Calculated properties

compound	symmetry	theory	result
tetragonal SrCu4P2	P4_2/mnm	r2SCAN	principal component of the electric field gradient at the strontium site -3.91 ×10²¹ V/m²; strontium electric field gradient (EFG) asymmetry parameter 0.34; magnitude of CQ(Sr) 28.8 MHz; highest zero-field quadrupole resonance frequency of the Sr nuclei 4.76 MHz; principal component of the electric field gradient at the copper site 1.45 ×10²¹ V/m²; copper electric field gradient (EFG) asymmetry parameter 0.20
In0.6875Al0.3125As0.6875P0.3125/InP interface on InP(110)	-	HSE06 with spin–orbit coupling	conduction band step from the first layer to the second layer -0.107 eV; valence band step from the second layer to the first layer 0.183 eV; calculated energy gap of the first layer 1.308 eV; calculated energy gap of the second layer 1.384 eV